Sc5P4S [I4/mmm] was studied in PET-OMAD-S (machine-learned potential), where its cell volume equals 357.4 Å³ and its number of formula units Z equals 2.
FeAs2 (iron diarsenide) [Pnnm] was studied in LDA, where its cell volume (Z = 2) equals 86.68 Å³.